Simulation summary

ZnPtCa (space group Pnma) was studied in r2SCAN, where its volumetric mass density equals 8.47 g/cc, its energy above the convex hull of competing phases equals -31 meV/atom, its crystal binding energy relative to isolated atoms equals 3.94 eV atom⁻¹ and its density of states at the Fermi level equals 0.33 per eV per atom.
Co$_{3}$ZrB$_{2}$ (space group P6/mmm) was studied in r2SCAN, from the Fermi surface, where its average unscreened plasma frequency equals 4.59 eV.